DFT results

Q: What does r²SCAN give for F9 K5 Th1 (space group Cmc2$_{1}$) (remark: signs depend on the cell's orientation)?
A: The SHG coefficient d$_{33}$ is 0.11 pm/V, the SHG coefficient d$_{31}$ is -0.06 pm/V and the SHG coefficient d$_{32}$ is -0.04 pm/V.

Task: estimate the r²SCAN result for C3 Ga1 N1 Si3 (space group Pm) (remark: signs depend on the cell's orientation).
Answer: SHG coefficient d$_{11}$ 5.53 pm/V, SHG coefficient d$_{12}$ -5.20 pm/V, SHG coefficient d$_{13}$ -5.04 pm/V, SHG coefficient d$_{33}$ 1.36 pm/V, SHG coefficient d$_{31}$ -0.26 pm/V and SHG coefficient d$_{32}$ 0.24 pm/V

Q: What does r²SCAN give for 4H-SiC (space group P6$_{3}$mc) (remark: signs depend on the cell's orientation)?
A: The SHG coefficient d$_{33}$ is 8.91 pm/V and the SHG coefficient d$_{31}$ is -5.76 pm/V.

Q: What does r²SCAN give for As1 Sb1 Sr2 Zn1 (space group Cmc2$_{1}$) (remark: signs depend on the cell's orientation)?
A: The SHG coefficient d$_{31}$ is 26.9 pm/V, the SHG coefficient d$_{33}$ is -3.51 pm/V and the SHG coefficient d$_{32}$ is -1.54 pm/V.